AgY2S [Cmcm, orthorhombic]; r2SCAN; yttrium 4d occupation number per atom: 2.1; occupied Y 4d band center relative to the Fermi level: -2.69 eV; silver 4d occupation number per atom: 9.7; occupied Ag 4d band center relative to the Fermi level: -5.52 eV; sulfur 3p occupation number per atom: 4.7; occupied S 3p band center relative to the Fermi level: -5.26 eV
Cs2GeI2Br4 [I4/mmm, tetragonal]; r²SCAN+rVV10 shifted to the HSE06 gap; calculated energy difference ΔE (absorption onset minus band gap): 0.53 eV; photon energy hν at the 10 per micron onset of direct absorption: 2.38 eV; direct optical absorption coefficient α at λ = 589 nm: 7.2 per μm; ideal solar cell efficiency η (thickness L = 0.5 μm, direct absorption): 19.0 %